Computed values

formula; symmetry; functional; volume per atom [Å³/atom]
AlSc₂InN₄ (aluminum scandium indium nitride); #10; MACE-MPA-0 (machine-learned potential); 11.0